DFT results

r²SCAN run on tetragonal MnFeAlS₄ (space group P4₁22) finished: K/G = 2.27, longitudinal elastic wave velocity (v_l) = 6.13 km/s, shear wave velocity = 3.23 km/s, average speed of sound = 3.61 km/s, Θ_D = 407 K, minimum lattice thermal conductivity = 1.0 W m-1 K-1
r²SCAN run on tetragonal MgTiIn₂ (space group P4/mmm) (remark: metallic, and in good metals electrons carry most of the heat) finished: K/G = 1.41, longitudinal elastic wave velocity (v_l) = 4.76 km/s, shear wave velocity = 2.88 km/s, average speed of sound = 3.18 km/s, Θ_D = 347 K, minimum lattice thermal conductivity = 0.79 W m-1 K-1
r²SCAN run on orthorhombic CoNi₂Pt₆ (space group Fmmm) (remark: metallic, and in good metals electrons carry most of the heat) finished: K/G = 2.44, longitudinal elastic wave velocity (v_l) = 4.59 km/s, shear wave velocity = 2.36 km/s, average speed of sound = 2.64 km/s, Θ_D = 327 K, minimum lattice thermal conductivity = 0.89 W m-1 K-1
r²SCAN run on tetragonal Zr₂Pt₂Ag (space group P4/mbm) (remark: metallic, and in good metals electrons carry most of the heat) finished: K/G = 3.06, longitudinal elastic wave velocity (v_l) = 4.37 km/s, shear wave velocity = 2.08 km/s, average speed of sound = 2.34 km/s, Θ_D = 261 K, minimum lattice thermal conductivity = 0.67 W m-1 K-1
r²SCAN+rVV10 run on triclinic C₈H₉N₃O (space group P1̄) finished: K/G = 2.01, longitudinal elastic wave velocity (v_l) = 3.95 km/s, shear wave velocity = 2.16 km/s, average speed of sound = 2.41 km/s, Θ_D = 345 K, minimum lattice thermal conductivity = 1.1 W m-1 K-1
r²SCAN run on cubic V₂₃C₆ (space group Fm3̄m) (remark: metallic, and in good metals electrons carry most of the heat) finished: K/G = 2.13, longitudinal elastic wave velocity (v_l) = 7.85 km/s, shear wave velocity = 4.22 km/s, average speed of sound = 4.71 km/s, Θ_D = 625 K, minimum lattice thermal conductivity = 1.8 W m-1 K-1
r²SCAN run on orthorhombic Hf₂GaAl (space group Amm2) (remark: metallic, and in good metals electrons carry most of the heat) finished: K/G = 1.70, longitudinal elastic wave velocity (v_l) = 4.73 km/s, shear wave velocity = 2.72 km/s, average speed of sound = 3.02 km/s, Θ_D = 340 K, minimum lattice thermal conductivity = 0.81 W m-1 K-1
r²SCAN+U run on monoclinic Y₂CoGeO₆ (space group P2₁/c) finished: K/G = 2.24, longitudinal elastic wave velocity (v_l) = 7.05 km/s, shear wave velocity = 3.73 km/s, average speed of sound = 4.17 km/s, Θ_D = 556 K, minimum lattice thermal conductivity = 1.6 W m-1 K-1
r²SCAN run on rhombohedral Ag₂InGa (space group R3m) (remark: metallic, and in good metals electrons carry most of the heat) finished: K/G = 8.28, longitudinal elastic wave velocity (v_l) = 3.14 km/s, shear wave velocity = 1.01 km/s, average speed of sound = 1.15 km/s, Θ_D = 129 K, minimum lattice thermal conductivity = 0.40 W m-1 K-1
r²SCAN run on La2IrGa2 (space group C2/m) (remark: metallic, and in good metals electrons carry most of the heat) finished: K/G = 3.27, longitudinal elastic wave velocity (v_l) = 3.45 km/s, shear wave velocity = 1.61 km/s, average speed of sound = 1.81 km/s, Θ_D = 184 K, minimum lattice thermal conductivity = 0.43 W m-1 K-1
r²SCAN+U run on orthorhombic Ba₄FeTaO₈ (space group Cmmm) finished: K/G = 2.10, longitudinal elastic wave velocity (v_l) = 5.15 km/s, shear wave velocity = 2.78 km/s, average speed of sound = 3.10 km/s, Θ_D = 368 K, minimum lattice thermal conductivity = 0.94 W m-1 K-1
r²SCAN run on hexagonal YAg₂Zn₃ (space group P6/mmm) (remark: metallic, and in good metals electrons carry most of the heat) finished: K/G = 2.22, longitudinal elastic wave velocity (v_l) = 4.43 km/s, shear wave velocity = 2.35 km/s, average speed of sound = 2.63 km/s, Θ_D = 299 K, minimum lattice thermal conductivity = 0.74 W m-1 K-1
r²SCAN+rVV10 run on monoclinic MnInSn₂S₅ (space group P2₁) finished: K/G = 2.69, longitudinal elastic wave velocity (v_l) = 2.99 km/s, shear wave velocity = 1.49 km/s, average speed of sound = 1.67 km/s, Θ_D = 173 K, minimum lattice thermal conductivity = 0.40 W m-1 K-1
r²SCAN run on tetragonal KTlMg₂F₆ (space group P4/mmm) finished: K/G = 1.70, longitudinal elastic wave velocity (v_l) = 5.23 km/s, shear wave velocity = 3.00 km/s, average speed of sound = 3.34 km/s, Θ_D = 421 K, minimum lattice thermal conductivity = 1.1 W m-1 K-1
r²SCAN+U run on DyCu3Mn4O12 (space group Im-3) (remark: metallic, and in good metals electrons carry most of the heat) finished: K/G = 2.04, longitudinal elastic wave velocity (v_l) = 7.42 km/s, shear wave velocity = 4.04 km/s, average speed of sound = 4.51 km/s, Θ_D = 633 K, minimum lattice thermal conductivity = 1.9 W m-1 K-1
r²SCAN run on LaZn3As3 (space group R-3) finished: K/G = 1.76, longitudinal elastic wave velocity (v_l) = 4.36 km/s, shear wave velocity = 2.48 km/s, average speed of sound = 2.76 km/s, Θ_D = 290 K, minimum lattice thermal conductivity = 0.65 W m-1 K-1
r²SCAN+rVV10 run on C13H7Cl3O2 (space group P-1) finished: K/G = 2.39, longitudinal elastic wave velocity (v_l) = 3.06 km/s, shear wave velocity = 1.59 km/s, average speed of sound = 1.78 km/s, Θ_D = 231 K, minimum lattice thermal conductivity = 0.66 W m-1 K-1
r²SCAN+rVV10 run on trigonal hafnium molybdate (space group P3̄1c) finished: K/G = 1.82, longitudinal elastic wave velocity (v_l) = 3.51 km/s, shear wave velocity = 1.98 km/s, average speed of sound = 2.20 km/s, Θ_D = 265 K, minimum lattice thermal conductivity = 0.68 W m-1 K-1
r²SCAN run on monoclinic Ba₆Ga₂O (space group P2₁/c) (remark: metallic, and in good metals electrons carry most of the heat) finished: K/G = 1.79, longitudinal elastic wave velocity (v_l) = 2.63 km/s, shear wave velocity = 1.49 km/s, average speed of sound = 1.65 km/s, Θ_D = 146 K, minimum lattice thermal conductivity = 0.27 W m-1 K-1
r²SCAN run on triclinic CeHf₇O₁₆ (space group P1̄) finished: K/G = 2.44, longitudinal elastic wave velocity (v_l) = 5.79 km/s, shear wave velocity = 2.98 km/s, average speed of sound = 3.34 km/s, Θ_D = 435 K, minimum lattice thermal conductivity = 1.3 W m-1 K-1
r²SCAN+rVV10 run on monoclinic Ca₂Sc₃Bi₄ (space group P2₁/c) (remark: metallic, and in good metals electrons carry most of the heat) finished: K/G = 1.74, longitudinal elastic wave velocity (v_l) = 3.70 km/s, shear wave velocity = 2.11 km/s, average speed of sound = 2.35 km/s, Θ_D = 232 K, minimum lattice thermal conductivity = 0.48 W m-1 K-1
r²SCAN run on monoclinic CoNi₂Ir (space group P2/m) (remark: metallic, and in good metals electrons carry most of the heat) finished: K/G = 2.03, longitudinal elastic wave velocity (v_l) = 5.59 km/s, shear wave velocity = 3.05 km/s, average speed of sound = 3.40 km/s, Θ_D = 445 K, minimum lattice thermal conductivity = 1.3 W m-1 K-1
r²SCAN run on TiVGeC (space group P-6m2) (remark: metallic, and in good metals electrons carry most of the heat) finished: K/G = 1.62, longitudinal elastic wave velocity (v_l) = 7.25 km/s, shear wave velocity = 4.22 km/s, average speed of sound = 4.68 km/s, Θ_D = 601 K, minimum lattice thermal conductivity = 1.6 W m-1 K-1
r²SCAN run on hexagonal Sc₂NbZn₆ (space group P6/mmm) (remark: metallic, and in good metals electrons carry most of the heat) finished: K/G = 1.47, longitudinal elastic wave velocity (v_l) = 5.54 km/s, shear wave velocity = 3.31 km/s, average speed of sound = 3.66 km/s, Θ_D = 430 K, minimum lattice thermal conductivity = 1.1 W m-1 K-1